First-principles data

Calculations on Cu₂Mg₆La [P4/mmm] with r2SCAN yield a nearest neighbours (Cu–Cu) of 2.44 Å, a nearest neighbours (Mg–Cu) of 2.72 Å, a nearest neighbours (Mg–Mg) of 3.06 Å and a nearest neighbours (La–Cu) of 3.30 Å.

With r2SCAN, we obtain for Pt₆RhRu [P4/mmm] a nearest neighbours (Pt–Pt) of 2.75 Å, a nearest neighbours (Ru–Pt) of 2.75 Å and a nearest neighbours (Rh–Pt) of 2.77 Å.

With r2SCAN, we obtain for In3Ga3Sn [P63/m] a nearest neighbours (Ga–Ga) of 2.82 Å, a nearest neighbours (In–Ga) of 3.01 Å and a nearest neighbours (In–Sn) of 3.21 Å.

With r2SCAN, we obtain for AlNa₃F₆ [Immm] a nearest neighbours (Al–F) of 1.80 Å and a nearest neighbours (Na–F) of 2.15 Å.

With r2SCAN, we obtain for NbZrO₄ [P2₁/c] a nearest neighbours (Nb–O) of 2.01 Å and a nearest neighbours (Zr–O) of 2.08 Å.

With r2SCAN, we obtain for MnMgP [Pnma] a nearest neighbours (Mn–P) of 2.43 Å and a nearest neighbours (Mg–P) of 2.65 Å.

Calculations on Mn₂EuP₂ [P3̄m1] with r2SCAN yield a nearest neighbours (Mn–P) of 2.40 Å and a nearest neighbours (Eu–P) of 3.00 Å.

With r2SCAN, we obtain for PtRh₅Mo₂ [Amm2] a nearest neighbours (Mo–Rh) of 2.68 Å, a nearest neighbours (Rh–Rh) of 2.69 Å and a nearest neighbours (Rh–Pt) of 2.71 Å.

With r2SCAN+U, we obtain for PuK₂RbI₈ [P1̄] a nearest neighbours (Pu–I) of 3.01 Å, a nearest neighbours (I–I) of 3.22 Å, a nearest neighbours (K–I) of 3.56 Å and a nearest neighbours (Rb–I) of 3.89 Å.

With r2SCAN+rVV10, we obtain for Bi₃AgPd₄Sr₂ [P4̄m2] a nearest neighbours (Pd–Bi) of 2.66 Å, a nearest neighbours (Pd–Ag) of 2.70 Å and a nearest neighbours (Sr–Pd) of 3.56 Å.

Calculations on CuPrSrSe₃ [Pnma] with r2SCAN+rVV10 yield a nearest neighbours (Cu–Se) of 2.45 Å, a nearest neighbours (Pr–Se) of 2.93 Å and a nearest neighbours (Sr–Se) of 3.13 Å.

With r2SCAN+rVV10, we obtain for PaMnRa₃S₆ [R3̄c] a nearest neighbours (Mn–S) of 2.61 Å, a nearest neighbours (Pa–S) of 2.75 Å and a nearest neighbours (Ra–S) of 3.24 Å.

With r2SCAN, we obtain for Sn₂BaGe₂ [I4/mmm] a nearest neighbours (Ge–Ge) of 2.80 Å, a nearest neighbours (Sn–Ge) of 2.89 Å and a nearest neighbours (Ba–Sn) of 3.78 Å.

Calculations on ZrNiPdGa [F-43m] with r2SCAN yield a nearest neighbours (Ni–Ga) of 2.71 Å, a nearest neighbours (Zr–Ni) of 2.71 Å and a nearest neighbours (Zr–Pd) of 2.71 Å.

With r2SCAN, we obtain for SnCa₄P [P4/mmm] a nearest neighbours (Ca–P) of 3.05 Å and a nearest neighbours (Ca–Sn) of 3.17 Å.

With r2SCAN, we obtain for PtRhSr₆Ba₂ [Fm3̄m] a nearest neighbours (Sr–Rh) of 3.02 Å, a nearest neighbours (Sr–Pt) of 3.06 Å and a nearest neighbours (Ba–Sr) of 4.30 Å.

Calculations on V₆Ca₁₀O₂₅ [P6̄] with r2SCAN yield a nearest neighbours (V–O) of 1.69 Å and a nearest neighbours (Ca–O) of 2.20 Å.

Calculations on PdBaKF₆ [Cm] with r2SCAN yield a nearest neighbours (Pd–F) of 1.96 Å, a nearest neighbours (Ba–F) of 2.68 Å and a nearest neighbours (K–F) of 2.76 Å.

With r2SCAN, we obtain for FeHfAs [P4/nmm] a nearest neighbours (Fe–As) of 2.52 Å and a nearest neighbours (Hf–As) of 2.72 Å.

Calculations on Ca₂Sr₃Sb₃ [P6₃/mcm] with r2SCAN+rVV10 yield a nearest neighbours (Sr–Sb) of 3.23 Å and a nearest neighbours (Ca–Sb) of 3.39 Å.

Calculations on YGdH₂Br₄ [P6̄m2] with r2SCAN+rVV10 yield a nearest neighbours (Gd–H) of 2.22 Å, a nearest neighbours (Y–H) of 2.22 Å, a nearest neighbours (Y–Br) of 2.92 Å and a nearest neighbours (Gd–Br) of 2.94 Å.

Calculations on Au₂Nb₂Ta₃ [P1̄] with r2SCAN yield a nearest neighbours (Au–Au) of 2.79 Å, a nearest neighbours (Nb–Nb) of 2.79 Å and a nearest neighbours (Ta–Ta) of 2.79 Å.

Calculations on Ru₃Sc₂Si₅ [Ibam] with r2SCAN yield a nearest neighbours (Ru–Si) of 2.30 Å and a nearest neighbours (Sc–Si) of 2.90 Å.

Calculations on Co₂FeV [R3̄m] with r2SCAN yield a nearest neighbours (V–Co) of 2.44 Å, a nearest neighbours (Fe–Fe) of 2.51 Å and a nearest neighbours (V–Fe) of 2.51 Å.